Compound	Space group	Case	Theory	Result
Ag1 Hf5	P4/mmm, No. 123	-	HSE06	lowest q = 0 optical phonon frequency ν_opt (minus sign if imaginary) 56.30 cm^-1
spodiosite-type Ca2(AsO4)Cl	-	-	r2SCAN	Ca rms displacement from equilibrium along a, ⟨u_a²⟩^(1/2), at 298 K 0.092 angstrom; r.m.s. amplitude of vibration of calcium parallel to the b axis at 298 K 0.082 angstrom; r.m.s. amplitude of thermal vibration of Ca along the c-axis at T = 298 K 0.096 angstrom; As rms displacement from equilibrium along a, ⟨u_a²⟩^(1/2), at 298 K 0.070 angstrom; r.m.s. amplitude of vibration of arsenic parallel to the b axis at 298 K 0.069 angstrom; r.m.s. amplitude of thermal vibration of As along the c-axis at T = 298 K 0.071 angstrom
Co1 Fe1 Y1	P-6m2, No. 187	-	r2SCAN	relative change in magnetic moment per unit volumetric strain, (dM/M)/(dV/V) 1.06; K 103 GPa
Ag2 Mg6 Pd1	P-3m1, No. 164	-	r2SCAN	electric field gradient (EFG) Vzz at palladium nuclei 0.91 ×10²¹ V/m²; asymmetry parameter η of the Pd EFG tensor 0.00; magnitude of the Pd quadrupole coupling constant 14.5 MHz; highest Pd NQR frequency 4.34 MHz; electric field gradient (EFG) Vzz at silver nuclei -0.63 ×10²¹ V/m²; asymmetry parameter η of the Ag EFG tensor 0.00
CaRh2O4	Fd-3m	-	r2SCAN	Bader partial charge averaged over Ca sites 1.58 e; Bader partial charge averaged over Rh sites 1.33 e; Bader partial charge averaged over O sites -1.06 e
B6 Ni12 Pr1	Cmc21, No. 36	-	r2SCAN	average Bader volume per Pr atom 18.6 Å³; average Bader volume per Ni atom 10.5 Å³; average Bader volume per B atom 7.8 Å³
Ag3 F6 I2 Pu1	C2/m, No. 12	-	r2SCAN+U	ΔHf -1.99 eV atom⁻¹
Pt2 Si2 Tm1	I4/mmm, No. 139	-	r2SCAN	average Bader volume per Tm atom 14.9 Å³; average Bader volume per Pt atom 21.4 Å³; average Bader volume per Si atom 13.1 Å³
Ga3 Ni1 Sr2	Pmm2, No. 25	-	r2SCAN	ΔHf -0.42 eV atom⁻¹
ZnZrNb2O8	P2	holes	HSE06 with spin–orbit coupling	Seebeck coefficient S at T = 600 K and doping concentration 1e+18 cm⁻³ 789 μV K⁻¹; Seebeck coefficient S at T = 600 K and doping concentration 1e+19 cm⁻³ 591 μV K⁻¹; Seebeck coefficient S at T = 600 K and doping concentration 1e+20 cm⁻³ 393 μV K⁻¹; Seebeck coefficient S at T = 600 K and doping concentration 1e+21 cm⁻³ 198 μV K⁻¹
Al1 Ni3 Si2	P-3m1, No. 164	-	r2SCAN	450 nm reflectance 49 %; 550 nm reflectance 57 %; 633 nm reflectance 57 %; 650 nm reflectance 57 %
F4 Ga1 Sn1	C2/m, No. 12	-	r2SCAN	calculated density 4.59 g/cm3
Ag1 Ba4 Pt1	P4/mmm, No. 123	-	r2SCAN	L* 71; a* (CIELAB colour) 14; b* 49; C* 51
CaIrGaSn	Amm2	-	r2SCAN	computed Eg (with SOC) 0.00 eV
half-Heusler FeTiTe	-	-	r2SCAN	bulk modulus B0 157 GPa
B1 Ba1 Cu1 Gd1 O5	P4bm, No. 100	-	r2SCAN shifted to the HSE06 gap	static refractive index n(0) 2.03; optical permittivity ε_opt 4.14; index of refraction n for 589 nm light 2.12; zero-frequency electronic birefringence Δn(0) 0.266; Δn at 589 nm 0.357; Abbe number 14